Computed values

Calculations on Ba2AgBi [Fm-3m] with r2SCAN+rVV10 shifted to the HSE06 gap yield a long-wavelength limit of the optical refractive index n∞ of 4.99, an electronic dielectric constant of 24.9, an index of refraction at 589 nm of 3.14, an E_onset (direct absorption, α = 1/μm) of 0.76 eV, a calculated onset–gap separation (E_onset − E_gap) of 0.47 eV and an E_onset (direct absorption, α = 10/μm) of 0.79 eV.

Calculations on CaNi₆P₄ [P6̄m2, #187] with r²SCAN yield a formation energy of -0.64 eV per atom.